When Al2 Ir1 Sc1 (No. 63) is calculated with r2SCAN, the net moment is 0.00 μB/formula unit.
When Al2 Fe1 Rh1 (No. 123) is calculated with r2SCAN, the net moment is 0.35 μB/formula unit.
When Ir2 Ru1 Sn2 Ti2 (No. 160) is calculated with PBE, the net moment is 0.00 μB/formula unit.
We ran PBE on Ba1 Ir1 K1 P2 (No. 63) and found that its net moment is 0.00 μB/formula unit.
When Na7 S6 U1 (No. 146) is calculated with r2SCAN, the net moment is 0.00 μB/formula unit.
We ran r2SCAN+rVV10 on Ba1 Ga2 Si1 Te6 (No. 97) and found that its net moment is 0.00 μB/formula unit.
When Ba32 Ga12 O1 (No. 1) is calculated with r2SCAN, the net moment is 2.15 μB/formula unit.
We ran r2SCAN+D4 on C2 F1 N1 O1 S1 (No. 29) and found that its net moment is 0.00 μB/formula unit.
We ran r2SCAN on Li1 Sb2 Tb1 (No. 129) (remark: 4f moments left out) and found that its net moment is 0.00 μB/formula unit.
When CaTiMo(AsO4)3 (R3c) is calculated with r2SCAN+U, the net moment is 0.00 μB/formula unit.
When Co3 O4 (No. 227) is calculated with PBE (remark: not the ground state), the net moment is 3.00 μB/formula unit.
We ran r2SCAN0 on Hf1 Mo1 O4 (No. 13) and found that its net moment is 0.00 μB/formula unit.